{"formula": "Al2O3", "sg": "Pna21", "case": "Ti on Al's site, site 4a at 0.17 0.03 0", "xc": "r²SCAN with HSE06 band edges", "ZPL energy for hole capture by the 0 charge state [eV]": 4.30, "reorganisation energy λ for hole capture by a centre of charge 0 [eV]": 1.22, "avg. phonon energy (h⁺ capture at q = 0) [meV]": 89, "lower bound to the Huang-Rhys S factor for hole capture at a centre in charge state 0": 13.7, "classical barrier for nonradiative hole capture in charge state 0 [eV]": 1.96, "Eem (radiative h⁺ capture, initial charge 0) [eV]": 3.09}
{"formula": "SrSnS3", "sg": "Pnma", "case": "Mn on Sn's site", "xc": "r²SCAN with HSE06 band edges", "remark": "further charges may be stable", "ZPL energy for hole capture by the -1 charge state [eV]": 1.04}